First-principles data

compound & space group & theory & spin moment of Ti [μB] \\
\hline
hexagonal Ti5Ge3 & #193 & LDA & 0.00 \\